First-principles data

r2SCAN+U gives the (11-1) surface of BaMnB2O5 (P21/c) (ending in half a plane of Ba over O) a Ba surface-atom displacement along the outward normal, referenced to the slab center of -0.28 angstrom.
r²SCAN gives a Sr$_2$P$_2$S$_6$(010) slab (P2$_1$/c) (top layer S, then S) a S surface-atom displacement along the outward normal, referenced to the slab center of -0.06 angstrom.
r2SCAN+U gives a CaFe$_4$O$_6$(001) slab (Cmcm) (top layer half a plane of O, then Fe) an O surface-atom displacement along the outward normal, referenced to the slab center of -0.21 angstrom.
r²SCAN predicts that the (101) surface of YPt5Al2 (I4/mmm) (ending in half a plane of Y over Pt) has an Y surface-atom displacement along the outward normal, referenced to the slab center of -0.19 angstrom.
r²SCAN predicts that a CaSc$_4$Rh$_5$(101) slab (P4/mmm) (top layer half a plane of CaRh, then ScRh) has a Rh surface-atom displacement along the outward normal, referenced to the slab center of -0.37 angstrom and a Ca surface-atom displacement along the outward normal, referenced to the slab center of 0.04 angstrom.
r²SCAN predicts that the (10$\bar{1}$0) face of ZnO (zinc monoxide) (P6$_3$mc) (top layer ZnO, then Zn$_2$O$_2$) has a Zn surface-atom displacement along the outward normal, referenced to the slab center of -0.39 angstrom and an O surface-atom displacement along the outward normal, referenced to the slab center of -0.01 angstrom.